DFT results

We ran r²SCAN+rVV10 on Na2YCl5 (Cmcm) and found that its mean electron mass is 2.30 m_e. When InScNa2I6 (R3, no. 146) is calculated with AK13, the mean electron mass is 2.32 m_e.